Ca2PbF8 (No. 12) was studied in r²SCAN, where its electron density of states mass equals 1.0 m_e, its effective density of conduction states at 300 K equals 2.6e+19 per cm³, its hole mass equals 9.0 m_e, its hole density of states mass equals 18 m_e, its effective density of valence states at 300 K equals 1.9e+21 per cm³ and its distance to the next valence band equals 0.00 eV.
AuSi (201) (No. 62) was studied in r²SCAN, where its work function equals 4.84 eV.
monoclinic FeNbO4 (No. 13) (under biaxial strain of +1% in the (001) plane) was studied in mBJ, where its largest spin moment on one atom equals 4.160 μB.
Within r²SCAN, ScRu2Ga (No. 123) is found to have a permittivity at 633 nm (ε1) of 2.7 and a permittivity at 633 nm (ε2) of 12.